tetragonal CaLa2NSb (P4/mmm, No. 123) by r²SCAN+rVV10 → unit-cell volume (5 atoms) 124.5 Å³
hexagonal CeCuSn (P63/mmc, No. 194) by PBEsol → unit-cell volume 133.6 Å³, number of formula units Z 2, volume per atom 22.27 Å³
rhombohedral Ca3O6Se (R-3, No. 148) by LAK → unit-cell volume (hexagonal axes, Z = 3) 372.3 Å³
Heusler AlHfNi2 (Fm-3m, No. 225) by r²SCAN0 → unit-cell volume (Z = 4) 218.4 Å³, volume per atom 13.65 Å³
monoclinic ClI3Pt (Pc, No. 7) by r²SCAN+rVV10 → unit-cell volume (Z = 2) 318.9 Å³
orthorhombic Ir3RhSn2Ti2 (C222, No. 21) by PET-MAD-S 1.6 (machine-learned potential) → unit-cell volume 252.0 Å³, number of atoms in the cell 16, volume per atom 15.75 Å³
orthorhombic Pt2ScSrZn (F222, No. 22) by r²SCAN+SOC → unit-cell volume 422.2 Å³, number of formula units Z 4, volume per atom 21.11 Å³
Zr2Ni4InGa (P-3m1) by PBEsol → unit-cell volume (8 atoms) 119.2 Å³, volume per atom 14.90 Å³
TaVSe5 (I4mm) by PET-OMAD-S (machine-learned potential) → unit-cell volume 502.2 Å³, number of atoms in the cell 14
KTP-type O5PTiTl by PBE0 → unit-cell volume (Z = 8) 892.8 Å³, volume per atom 13.95 Å³
tetragonal O3PbZr (I4/m, No. 87) by PBE → unit-cell volume (Z = 8) 720.8 Å³
In3AlP4 (Amm2) by r2SCAN → unit-cell volume (16 atoms) 389.6 Å³
B3 AlP by PBE+D3 → unit-cell volume (8 atoms) 164.8 Å³
orthorhombic Al4AsN2Sb (Pmm2, No. 25) by PET-MAD-S 1.6 (machine-learned potential) → unit-cell volume 132.1 Å³, number of formula units Z 1
orthorhombic NiPdSi2 (Pmc21, No. 26) by PET-MAD-S 1.6 (machine-learned potential) → unit-cell volume (8 atoms) 106.5 Å³, volume per atom 13.31 Å³
rhombohedral CdGe2Li2Sn (R3m, No. 160) by MACE-MPA-0 (machine-learned potential) → unit-cell volume (hexagonal axes, Z = 3) 388.4 Å³, volume per atom 21.58 Å³
hexagonal ClFSr (P63/mmc, No. 194) by SevenNet-l3i5 (machine-learned potential) → unit-cell volume (Z = 2) 129.6 Å³
cubic KMoO6SrW (F-43m, No. 216) by r²SCAN+U → unit-cell volume 513.6 Å³, number of formula units Z 4, volume per atom 12.84 Å³
Ca2ScC3 (Immm) by HSE12 → unit-cell volume (12 atoms) 203.9 Å³, volume per atom 16.99 Å³
PdSnS4 (C2/m) by LDA → unit-cell volume 231.8 Å³, number of atoms in the cell 12, volume per atom 19.32 Å³
hexagonal PTa (P-62m, No. 189) by PET-MAD-S 1.6 (machine-learned potential) → unit-cell volume (6 atoms) 107.9 Å³
trigonal Fe2LaO9RuSr2 (P-3m1, No. 164) by r2SCAN → unit-cell volume (Z = 1) 178.1 Å³
ScAlN2 (Pna21) by PET-OMat-S (machine-learned potential) → unit-cell volume 197.7 Å³, number of formula units Z 4
monoclinic O5RhSc2 (C2/m, No. 12) by r2SCAN → unit-cell volume (Z = 2) 205.8 Å³
tetragonal AlGeTa4 (I422, No. 97) by PET-OMAD-S (machine-learned potential) → unit-cell volume 199.2 Å³, number of atoms in the cell 12
orthorhombic F40Mg13NbV6 (Pmmm, No. 47) by r²SCAN+U → unit-cell volume 694.8 Å³, number of formula units Z 1
orthorhombic GeN2Zn (Pna21, No. 33) by PBEsol → unit-cell volume (16 atoms) 181.0 Å³
monoclinic BeCd2MgSe3Te (Cm, No. 8) by r²SCAN-L → unit-cell volume 423.3 Å³, number of atoms in the cell 16
cubic Rh2Te (Fm-3m, No. 225) by r2SCAN → unit-cell volume (12 atoms) 217.0 Å³, volume per atom 18.08 Å³
rhombohedral CTe14 (R-3m, No. 166) by HSE06+D3 → unit-cell volume (hexagonal axes, Z = 3) 1862 Å³, volume per atom 41.38 Å³
monoclinic CsIn3Te5 (Cm, No. 8) by r²SCAN+rVV10 → unit-cell volume (Z = 2) 702.0 Å³
tetragonal CuO6V2 (I-42d, No. 122) by HSE06 → unit-cell volume (36 atoms) 521.3 Å³